Computed values

| formula | space group | system | functional | cutoff frequency for 50% of the phonon heat transport [cm^-1] | cutoff frequency for 90% of the phonon heat transport [cm^-1] |
|---|---|---|---|---|---|
| SrTi(PO4)2 | C2/c | at 300 K | DFT (r2SCAN) | 67 | 347 |
| jeremejevite Al$_6$(BO$_3$)$_5$F$_3$ | - | at 600 K | DFT (r2SCAN) | 100 | 299 |
| Ba6Te3Se2S | C2/m | at 600 K | r²SCAN+rVV10 | 38 | 81 |
| orthorhombic K$_2$PdBrCl$_3$ | Amm2, #38 | at 300 K | r²SCAN+rVV10 | 32 | 94 |
| trigonal AlSiS$_3$ | P$\bar{3}$1m, #162 | at 300 K | r²SCAN+rVV10 | 82 | 163 |
| orthorhombic diniobium carbide | Pnma, #62 | at 600 K | DFT (r2SCAN) | 147 | 213 |
| orthorhombic ErSCl | Pmmn, #59 | at 600 K | r²SCAN+rVV10 | 47 | 130 |
| CrAsSe3 | Pnma | at 600 K | r²SCAN+rVV10 | 57 | 120 |